When orthorhombic intermetallic TaNiAl (Imma, #74) is calculated with DFT-HSE06, the lowest optical phonon at the zone centre (negative if imaginary) is 71.65 cm⁻¹.
We ran DFT-PBEsol on orthorhombic intermetallic Hf₂PtPd (Cmmm, #65) (remark: doubtful: it relaxed to a cell whose proportions differ from the given one's by over 8%) and found that its lowest optical phonon at the zone centre (negative if imaginary) is -40.09 cm⁻¹.
When cubic intermetallic V₃In (Pm3̄n, #223) is calculated with DFT-HSE06, the lowest optical phonon at the zone centre (negative if imaginary) is 61.49 cm⁻¹.
We ran DFT-HSE06 on NbNi2Al (P4/mmm) and found that its lowest optical phonon at the zone centre (negative if imaginary) is 160.8 cm⁻¹.
We ran DFT-PBEsol on chalcopyrite ZnGeP2 (I-42d) and found that its lowest optical phonon at the zone centre (negative if imaginary) is 92.90 cm⁻¹.
We ran DFT-PBEsol on rhombohedral Ca₂Zn₃SSe₄ (R3m, #160) and found that its lowest optical phonon at the zone centre (negative if imaginary) is -30.78 cm⁻¹, its mean electronic relative permittivity is 5.886 and its long-wavelength refractive index (mean over directions) is 2.426.
We ran DFT-PBEsol on Fr2CdH4 (I4/mmm) (+1.8% shear strain between [001] and [110]) and found that its lowest optical phonon at the zone centre (negative if imaginary) is -59.10 cm⁻¹.
When cubic Mg₂AlTaO₆ (magnesium aluminum tantalum oxide) (Fm3̄m, #225) is calculated with DFT-r2SCAN, the lowest optical phonon at the zone centre (negative if imaginary) is -321.1 cm⁻¹, the mean electronic relative permittivity is 3.977, the long-wavelength refractive index (mean over directions) is 1.994 and the birefringence (extraordinary less ordinary index) is 0.000.
When hexagonal RbKNaP (rubidium potassium sodium phosphide) (P6₃mc, #186) is calculated with DFT-PBEsol, the lowest optical phonon at the zone centre (negative if imaginary) is 52.73 cm⁻¹.
When orthorhombic MgLiVO₄ (magnesium lithium vanadium oxide) (Cmcm, #63) (external pressure of 2.5 GPa) is calculated with DFT-r2SCAN, the lowest optical phonon at the zone centre (negative if imaginary) is 114.5 cm⁻¹.
When rhombohedral tantalum(IV) selenide (R3̄m, #166) (-1.5% uniaxial strain parallel to [112̄0]) is calculated with r²SCAN+D3(BJ), the lowest optical phonon at the zone centre (negative if imaginary) is 152.1 cm⁻¹.
When orthorhombic intermetallic TaMo₅ (Cmmm, #65) is calculated with EAM (force field), the lowest optical phonon at the zone centre (negative if imaginary) is 143.0 cm⁻¹.
When tetragonal intermetallic Au₃Li (P4/mmm, #123) is calculated with DFT-r2SCAN, the lowest optical phonon at the zone centre (negative if imaginary) is 40.79 cm⁻¹, the resistivity from phonons at 300 K (in the basal plane) is 3.662 μΩ cm, the resistivity from phonons at 300 K (along c) is 11.58 μΩ cm, the electron-phonon coupling constant λ is 0.309 and the electrons' mean free path at 300 K is 21.76 nm.
When orthorhombic NbVO₅ (niobium vanadium oxide) (Pmn2₁, #31) is calculated with DFT-PBEsol, the lowest optical phonon at the zone centre (negative if imaginary) is 37.69 cm⁻¹, the mean electronic relative permittivity is 5.657 and the long-wavelength refractive index (mean over directions) is 2.378.
We ran DFT-r2SCAN on BeMg4Se5 (I-4) (on the lattice of BeCd4Se5) and found that its lowest optical phonon at the zone centre (negative if imaginary) is 96.14 cm⁻¹, its mean electronic relative permittivity is 4.504, its long-wavelength refractive index (mean over directions) is 2.122 and its birefringence (extraordinary less ordinary index) is 0.002.
We ran DFT-r2SCAN on zinc-blende GaSb (F-43m) (-2% biaxial strain in the (001) plane) and found that its lowest optical phonon at the zone centre (negative if imaginary) is 228.8 cm⁻¹, its mean lattice thermal conductivity at 300 K is 38.40 W/(m K), its lattice thermal conductivity across the c axis at 300 K is 38.01 W/(m K), its lattice thermal conductivity along the c axis at 300 K is 39.17 W/(m K) and its mean lattice thermal conductivity at 300 K with a single isotope of each element is 39.48 W/(m K). As measured, unstrained GaSb (zincblende, F-43m) has a thermal conductivity of 0.35 W/(cm K) (300 K) and a thermal conductivity of 0.33 W/(cm K).
When monoclinic ScSeF (C2/m, #12) is calculated with r²SCAN+D3(BJ), the lowest optical phonon at the zone centre (negative if imaginary) is 89.95 cm⁻¹.
We ran DFT-PBEsol on orthorhombic ordered Ga₀.₄Al₀.₆As₀.₆Sb₀.₄ (Imm2, #44) ((001) in-plane biaxial strain of -1.5%) and found that its lowest optical phonon at the zone centre (negative if imaginary) is 46.86 cm⁻¹.
When ilmenite-type manganese metastannate (R3̄, #148) is calculated with DFT-r2SCAN (remark: not the ground state), the lowest optical phonon at the zone centre (negative if imaginary) is 136.2 cm⁻¹.
When hexagonal chromium diarsenide (P6₃/mmc, #194) is calculated with DFT-HSE06, the lowest optical phonon at the zone centre (negative if imaginary) is 72.46 cm⁻¹.
We ran DFT-r2SCAN on hexagonal ScAlCO (P6₃mc, #186) and found that its lowest optical phonon at the zone centre (negative if imaginary) is 129.6 cm⁻¹, its mean lattice thermal conductivity at 300 K is 28.21 W/(m K), its lattice thermal conductivity across the c axis at 300 K is 29.95 W/(m K), its lattice thermal conductivity along the c axis at 300 K is 24.73 W/(m K) and its mean lattice thermal conductivity at 300 K with a single isotope of each element is 28.23 W/(m K).
When MnPdNi2 (P4/mmm) is calculated with HISS, the lowest optical phonon at the zone centre (negative if imaginary) is 141.4 cm⁻¹.
When La2GaSbTe6 (Cm) is calculated with r²SCAN+D3(BJ), the lowest optical phonon at the zone centre (negative if imaginary) is 19.08 cm⁻¹.
When orthorhombic InB₃P₂As₂ (Amm2, #38) is calculated with DFT-HSE06, the lowest optical phonon at the zone centre (negative if imaginary) is 58.53 cm⁻¹.